Within DFT (PBEsol), ScTaNb [P3m1] is found to have an incompressibility of 132 GPa.
Within DFT (r2SCAN), Rb₃B₃C₁₂N₃H₂ [P321] is found to have an incompressibility of 85 GPa.
Within r2SCAN+U, Ga₃VO₇ [R3m] is found to have an incompressibility of 153 GPa.
Mg₂SSe [R-3m] was studied in DFT (r2SCAN), where its incompressibility equals 73 GPa.
Within PET-OMat-S (machine-learned potential), Ta₂RhCu [P4/mmm] is found to have an incompressibility of 190 GPa.
Within DFT (r2SCAN), La₃Cu₄Ge₄ [Immm] is found to have an incompressibility of 91 GPa.
Within DFT (r2SCAN), ScRh₅ [Cmmm] is found to have an incompressibility of 224 GPa.
MgBeZn2Se4 [R3m] was studied in DFT (PBEsol), where its incompressibility equals 62 GPa.
Within hybrid DFT (HSE06), Cs2KCoH6 [Fm-3m] is found to have an incompressibility of 23 GPa.
ZrSe5 [Cmcm] was studied in optPBE-vdW, where its incompressibility equals 25 GPa.
NbFe₃Ni₁₂ [P4/mmm] was studied in DFT (r2SCAN), where its incompressibility equals 217 GPa.
VCrPt₆ [P4/mmm] was studied in DFT (r2SCAN), where its incompressibility equals 247 GPa.